DFT results

Calculations on BaMgNiF7 (space group P21/c) with r²SCAN+U shifted to the HSE06 gap yield a refractive index at 589 nm (at 11° from a) of 1.57, a refractive index at 589 nm (along b) of 1.61 and a refractive index at 589 nm (at 15° from c) of 1.67.
With r²SCAN+rVV10, we obtain for monoclinic C4H14MgN2O10P2 (space group #4) an elastic constant (C46) of -2.8 GPa.
Calculations on cubic titanium iridium aluminum nitride (Ti3IrAl2N) (space group #227) with DFT (r2SCAN) yield an interband ε2 (3 eV) of 12 and an interband ε2 (5 eV) of 9.8.
Calculations on orthorhombic In-Sn compound In5Sn (space group #65) with BEEF-vdW yield a volume of 29 Å³ per atom.